DFT results

When ThP2S6 (P42/m) is calculated with r2SCAN+SOC, the unit-cell volume (18 atoms) is 488.9 Å³. When AuAg2NTe4 (P-421m) is calculated with vdW-DF3-opt1, the unit cell volume (Z = 2) is 426.6 Å³.